ScNiP (Pnma), interstitial B by r²SCAN => binding energy of one added B atom -2.61 eV, volume that one added B atom takes up 13.1 Å³, change of the cell's net moment with one B atom added 0.00 μB